Computed values

* non-crystalline Si-N-O (40 at.% N and 20 at.% O, balance Si), hydrogen dopant on an oxygen site, mean of the individual site values, E$_F$ at the valence band top, Δμ = 0 relative to the H$_2$ and O$_2$ molecules: HSE06 (remark: this method failed its lab check in oxides; a learned potential made the glass) formation energy (charge +1) 3.38 eV, formation energy (charge 0) 6.01 eV, formation energy (charge -1) 8.27 eV
* amorphous HfAl2O5, H on O's site, mean over sites, Fermi level at the valence band's top, against H2 molecules and O2 molecules: r2SCAN (remark: the same calculation in HSE06 failed its lab check; a learned potential made the glass) formation energy (charge +1) 2.24 eV, formation energy (charge 0) 6.27 eV, formation energy (charge -1) 10.27 eV
* non-crystalline O-Zn-Sn (20 at.% Zn and 20 at.% Sn, balance O), interstitial lithium, averaged over sites, E$_F$ = E$_{VBM}$, μ_Li from bcc Li: r2SCAN (remark: the same calculation in HSE06 failed its lab check; a learned potential made the glass) formation energy (charge +1) -3.70 eV
* amorphous In2O3, Pd on In's site, mean over sites, Fermi level at the valence band's top, against fcc Pd and tetragonal In: r2SCAN (remark: the same calculation in HSE06 failed its lab check; a learned potential made the glass; only 3 of 6 sites gave a value) formation energy (charge -2) 7.79 eV